DFT results

With vdW-DF-cx, we obtain for ThTe₃ (space group P2₁/m) a unit cell volume (8 atoms) of 273.9 Å³.
Calculations on K₄CoZn₃F₁₂ (space group Cmmm) with PBE+U yield a unit cell volume (Z = 2) of 563.6 Å³.
With r2SCAN, we obtain for Fe₃Pd₁₃ (space group Amm2) a unit cell volume of 465.9 Å³ and a number of formula units Z of 2.
With PBEsol, we obtain for NaLiSe2 (space group P3m1) a unit cell volume (16 atoms) of 351.2 Å³.
Calculations on SnS₂O₆F₂ (space group P2₁/c) with r²SCAN+rVV10 yield a unit cell volume (44 atoms) of 621.7 Å³.
Calculations on γ-TiCu (space group P4/nmm) with r2SCAN yield a unit cell volume (Z = 2) of 56.42 Å³.
Calculations on Y₃SiTe₂ (space group Immm) with r²SCAN+rVV10 yield a unit cell volume of 333.2 Å³ and a number of formula units Z of 2.
With vdW-DF3-opt1, we obtain for BaZnGa (space group P-6m2) a unit cell volume of 82.20 Å³, a number of atoms in the cell of 3 and a volume per atom of 27.40 Å³.
With r²SCAN+rVV10, we obtain for LiMgSb (space group P4/nmm) a unit cell volume of 144.4 Å³, a number of formula units Z of 2 and a volume per atom of 24.06 Å³.
With r2SCAN, we obtain for MgPbSSe (space group R3m) a unit cell volume (hexagonal axes, 12 atoms) of 281.1 Å³.
Calculations on VMnFe₂ (space group F-43m) with r2SCAN yield a unit cell volume of 196.8 Å³ and a number of atoms in the cell of 16.
Calculations on 3R-CuInO₂ with PBE yield a unit cell volume (hexagonal axes, Z = 3) of 173.4 Å³ and a volume per atom of 14.45 Å³.